Hg2STe (Pmc21) / SevenNet-l3i5 (machine-learned potential) / cell volume 253.1 Å³ / number of formula units Z 2
Cr4NiB4H (Immm) / r2SCAN meta-GGA / cell volume 162.0 Å³ / number of formula units Z 2 / volume per atom 8.100 Å³
Sb5Te2 (I4/mmm) / r2SCAN+D3(BJ) / cell volume 433.5 Å³ / number of formula units Z 2
SiPb (I-4m2) / AM05 / cell volume (Z = 2) 93.85 Å³
MgAgAs-type ScAuSn / SCAN / cell volume (Z = 4) 263.7 Å³ / volume per atom 21.97 Å³
LiO2 (lithium superoxide) (Pbca) / r2SCAN meta-GGA / cell volume (Z = 4) 114.8 Å³ / volume per atom 9.570 Å³
Os2Ir3Be4 (I4/mmm) / r2SCAN meta-GGA / cell volume (Z = 2) 201.6 Å³
BeZn2Te3 (Imm2) / GGA-PBEsol / cell volume (12 atoms) 309.7 Å³ / volume per atom 25.81 Å³